Computed values

Within r²SCAN, Ti4Co16CuNi3 (P-43m) (remark: doubtful; another spin order may be lower) is found to have a total magnetic moment of 23.92 μB per formula unit.
Within r2SCAN+rVV10, NaScTi2Se2S4 (C2/m) is found to have a magnetic moment of 0.00 μB per formula unit.
Within r2SCAN+U, NbV₃O₈ (Amm2) is found to have a total magnetic moment of 4.00 μB/formula unit.
Within HISS, La2YMoO6 (P1) (remark: not the ground state) is found to have a total magnetic moment per formula unit of 3.0 μB.
Within vdW-DF-cx, CaBeSi₂ (Cmcm) is found to have a net moment per formula unit of 0.00 μB.
Within r²SCAN, SnP2S6 (R3) is found to have a net moment of 0.00 μB/formula unit.
Sr2NiO4 (R32) was studied in r2SCAN+U, where its magnetic moment equals 0.00 μB/formula unit.
Within LDA+SOC, NaFeSe₂ (I4̄m2) (remark: not the ground state) is found to have a total spin moment per formula unit of 0.45 μB.
Within r2SCAN+U, CuCo₂AuO₄ (P6̄m2) is found to have a magnetic moment of 0.00 μB per formula unit.
Within r²SCAN, Sc3ZrN (R3m) (remark: the magnetic order is undecided) is found to have a total magnetic moment per formula unit of 1.02 μB.
CrBO3 (R-3c) was studied in PBEsol, where its total spin moment per formula unit equals 0.00 μB.
ZrFePt2 (C2/m) was studied in PBEsol (remark: another spin order may be lower), where its net moment equals 1.87 μB/formula unit.
HfAlC (P1) was studied in r²SCAN, where its net magnetic moment equals 0.00 μB per formula unit.
Sm2RhGe3 (Fmmm) was studied in r²SCAN (remark: 4f moments left out), where its net magnetic moment per f.u. equals 0.00 μB.
Within PBEsol, LaFeO3 (Imma) (remark: other calculations of this phase find no net moment) is found to have a magnetic moment of 2.86 μB per formula unit.
BaSrYTaO₆ (F4̄3m) was studied in r²SCAN, where its total spin moment equals 0.00 μB per formula unit.
Y₂UO₆ (P3̄m1) was studied in r²SCAN, where its magnetic moment equals 0.00 μB/formula unit.
Within PBE, Ti2VC3 (I4/mmm) is found to have a magnetic moment per formula unit of 0.00 μB.
Within r²SCAN, AgAu₅ (P4/mmm) is found to have a magnetic moment of 0.00 μB per formula unit.
Within r²SCAN, LaGeSi (I4₁md) is found to have a total magnetic moment of 0.00 μB per formula unit.
Within r2SCAN+rVV10, Hg₂Zn₂(SO₄)₃ (Cc) is found to have a total magnetic moment of 0.00 μB per formula unit.
Ba₂YbReO₆ (Fm3̄m) was studied in r²SCAN (remark: the magnetic order is undecided), where its total magnetic moment equals 1.0 μB/formula unit.
CaYNi2As2 (P63/mmc) was studied in r²SCAN, where its net moment per formula unit equals 0.00 μB.
Li₃Cr₃TiO₈ (C2/m) was studied in PBE+U (remark: another spin order may be lower), where its total spin moment per formula unit equals 3.0 μB.